Simulation summary

1. rhombohedral ordered Ge0.4Sn0.6 in R3m, no. 160: LC-ωPBE theoretical direct gap Eg,dir 4.019 eV
2. tetragonal BaYMn2O5 in P4/nmm, no. 129: r2SCAN+U free-carrier plasma frequency 1.03 eV, root mean square (RMS) electron velocity on the Fermi surface 2.60 ×10⁵ m/s, figure of merit ρ0λ 126 ×10⁻¹⁶ Ω m², ħω_p,min 0.06 eV, ħω_p (max) 1.26 eV, product of bulk resistivity and mean free path (ρ0λ) along the optimal axis 84.4 ×10⁻¹⁶ Ω m²
3. SrW on amorphous Al2O3: r²SCAN (remark: a learned potential made the glass) workfunction of the detached gate metal 2.583 eV, unrelaxed interfacial separation energy per unit area 2.343 J/m^2
4. monoclinic AgRhF6 in P21/c, no. 14: r²SCAN average on-site force constant of Ag 146 N/m, average on-site force constant of Rh 737 N/m, average on-site force constant of F 137 N/m
5. monoclinic Al2O3(100) covered by monoclinic XeF3(010): r2SCAN+rVV10 with HSE06 band edges VBO (film − the substrate) -1.59 eV, CBO (film − the substrate) -3.99 eV
6. rhombohedral ordered Ba0.5Sr0.5S in R-3m, no. 166: GW (G0W0@r2SCAN) theoretical minimum vertical gap between the valence and conduction bands 4.32 eV, VBM quasiparticle weight Z 0.77, Z(CBM) 0.82, theoretical band-gap energy (incl. SOC) 3.96 eV, theoretical direct band gap with SOC 4.27 eV
7. orthorhombic Fe2Co5Si in Pbam, no. 55, neutral Si-on-Fe antisite, calculated in a cell of 32 atoms: HSE06 electronic density of states near the Fermi level (within about 0.4 eV) 0.294 states/eV per atom, near-EF spin polarization -19.62 %, total spin magnetic moment of the cell 52.02 μ_B, maximum atom-resolved spin moment 3.270 μ_B
8. YTiNbO6 in P21/c: r²SCAN average QTAIM atomic volume of Y 11.9 Å³, average QTAIM atomic volume of Ti 7.2 Å³, average QTAIM atomic volume of Nb 9.1 Å³, average QTAIM atomic volume of O 12.9 Å³
9. monoclinic RbGdFeO3 in P21/m, no. 11: r2SCAN+U shifted to the HSE06 gap theoretical E_onset − Eg 0.16 eV, direct optical absorption onset E_onset at 10 μm⁻¹ 4.11 eV, direct absorption coefficient at 589 nm 0.00 per μm, theoretical maximum power conversion efficiency of a 0.5 μm thick solar cell from direct absorption 8.4 %
10. rhombohedral Rb2Zr3OF12 in R-3m, no. 166: r²SCAN shear modulus G 35.8 GPa, Young's modulus 90.4 GPa, Poisson's ratio (μ) 0.26, crystallographic density Dx 4.43 g/cm³, bulk modulus B 57.1 GPa, universal anisotropy index A^U 1.2
11. monoclinic Na3LiPu2Se6 in C2/m, no. 12: r2SCAN+rVV10 ΔHf -1.5 eV/atom
12. orthorhombic ScCu2Zn5 in Immm, no. 71: r²SCAN shear modulus G 36.3 GPa, Young's modulus 96.3 GPa, Poisson's ratio (μ) 0.33, crystallographic density Dx 7.10 g/cm³, bulk modulus B 83.0 GPa, universal anisotropy index A^U 6.1
13. LaY3Pd4O10 in Pm, -1.2% biaxial strain in the (001) plane: r²SCAN longest center-to-vertex distance in the Pd coordination polyhedron 2.054 Å, strain along the (001) plane normal 1.439 %
14. LaYCo4 in Pmmm: r²SCAN net magnetic moment μ 0.0 μ_B/atom
15. cubic La3AlS in Pm-3m, no. 221: optB88-vdW frequency of the lowest Γ-point optical mode (negative values denote imaginary frequencies) -36.72 cm⁻¹
16. monoclinic CsTm5Te8 in C2/m, no. 12: r2SCAN+rVV10 shifted to the HSE06 gap (remark: 4f levels left out) theoretical E_onset − Eg 0.45 eV, direct optical absorption onset E_onset at 10 μm⁻¹ 2.55 eV, direct absorption coefficient at 589 nm 0.92 per μm, theoretical maximum power conversion efficiency of a 0.5 μm thick solar cell from direct absorption 16.6 %
17. monoclinic CoV2Se4 in C2/m, no. 12: HSE06 theoretical E_gap 0.9 eV
18. melt-quenched amorphous (SiO2)0.802(La2O3)0.114(Al2O3)0.084: r2SCAN+rVV10 (remark: a learned potential made the glass) vibrational specific heat (harmonic, T = 100 K) 0.226 J/(g K), vibrational specific heat (harmonic, T = 150 K) 0.339 J/(g K), vibrational specific heat (harmonic, T = 200 K) 0.432 J/(g K), vibrational specific heat (harmonic, T = 250 K) 0.509 J/(g K), vibrational specific heat (harmonic, T = 300 K) 0.572 J/(g K), vibrational specific heat (harmonic, T = 400 K) 0.666 J/(g K)
19. monoclinic NaCd2InS4 in Cm, no. 8: PBEsol atomic volume 25 Å^3/atom
20. monoclinic Cs2Rb3PuO6 in C2/m, no. 12: r²SCAN density of states effective mass for electrons 11 mₑ, NC (300 K) 9e+20 cm^-3, splitting between the lowest CB and the next like-spin CB 0.00 eV, spin splitting between the conduction band edges 0.18 eV, hole effective mass mp* 3.8 mₑ, hole DOS mass mdh 5.1 mₑ
21. tetragonal RhAgCu4 in P4/mmm, no. 123: PBEsol bulk resistivity × MFP, basal plane 7.363 10⁻¹⁶ Ω m², ρ0λ along c 14.01 10⁻¹⁶ Ω m², Poisson's ratio (Voigt–Reuss–Hill average) 0.374, polycrystalline longitudinal sound velocity 4.775 km/s, vt (polycrystal) 2.141 km/s, Debye temperature ΘD from the average sound velocity 308.6 K
22. orthorhombic Ca3Ga4 in Immm, no. 71: r²SCAN ε2 at 3 eV excluding the intraband (Drude) term 8.8, ε2 at 5 eV excluding the intraband (Drude) term 5.6
23. triclinic C5H15Cl2NPW in P-1, no. 2: r2SCAN+rVV10 electron effective mass along a direction 9° from [100] 2.8 mₑ, effective electron mass at 16° to the [01−1] direction 8.5 mₑ, effective electron mass at 16° to the [111] direction 20 mₑ
24. tetragonal Cu2InGaTe4(101) surface in I-42m, no. 121, top layer Te, then Cu, from the bulk band edges: HSE06 surface ionisation energy 5.6 eV